Computed values

At the HSE06 level, CuNV [P4/nmm] (at 12 GPa) shows a wavenumber of the lowest-lying optical phonon at the Brillouin zone centre (negative if imaginary) of 86.73 cm⁻¹.
According to r²SCAN with HSE06 band edges, a substitutional aluminum impurity at the beryllium site in As₃Be₂Ge₂P [C2] has a transition level ε(+/0) measured from the VBM of 1.29 eV and a transition level ε(+/0) measured down from the CBM of 0.04 eV.
At the r²SCAN and r²SCAN+rVV10 level, Ag₂IF·H₂O [P2₁] shows a max. polar LO freq. of 3229 cm⁻¹.
According to PET-OMat-S (machine-learned potential), Au₂BaP₂ [I4/mmm] has a wavenumber of the lowest-lying optical phonon at the Brillouin zone centre (negative if imaginary) of -59.74 cm⁻¹.
According to r²SCAN+rVV10, KPrTe₄ [P4/nbm] (remark: 4f levels left out) has an energy above the ground-state hull of 0.0 meV/atom, a calculated density of 5.46 g/cm^3 and a SOC-corrected formation energy of -1.130 eV per atom.
At the r²SCAN+U level, La2CuMnO6 [C2/m] shows an antiferromagnetic-to-paramagnetic transition temperature of 89 K, a mean-field transition temperature T_MF of 164 K, a T_CW of 76 K, a magnon band width of 132 meV, a maximum magnon velocity of 3.6 km s⁻¹ and a lowest magnon propagation speed of 2.8 km s⁻¹.
According to HSE06, Br on Te's site next to a vacancy of Cd in zinc-blende CdTe [F-43m] has a defect magnetic moment μ in the q = +1 state of 0 μB and a defect magnetic moment μ in the q = -1 state of 0 μB.
According to r2SCAN, AuCuRhZn [Pmmm] has a density of electronic states at ε_F of 0.55 per eV per atom.
At the r2SCAN level, BaRhAl2 [Pnma] shows a formation enthalpy of -0.58 eV per atom.
According to r2SCAN, the (010) surface of O₁₇Sr₅Ta₅ [Pnnm] (top layer Sr, then O) has a direction-averaged surface stress (tensile positive) of 0.1 N/m.
According to r²SCAN with HSE06 band edges, a substitutional europium impurity at the copper site in Cu₂Te₃Ti [C2/m] (Wyckoff position 4i (0.29, 0, 0.57), at the chemical potential limit that most favours the defect) (remark: further charges may be stable) has a defect formation energy at mid-gap of 1.86 eV.
According to LDA+SOC, Al₃Ba [Pmmm] (remark: doubtful) has an average v_F of 7.557 10⁵ m/s.